Calculated properties

Task: estimate the DFT-r2SCAN result for Ta8B11 (space group Imm2, no. 44).
Answer: formation energy relative to the convex hull 18 meV per atom, E_coh 7.74 eV atom⁻¹, N(EF) 0.23 per eV per atom, Sommerfeld parameter γ from the bare DOS at EF 10.3 mJ/(mol K²), ρ 13.21 g/cm^3 and formation energy E_f calculated with spin–orbit coupling (SOC) -0.802 eV atom⁻¹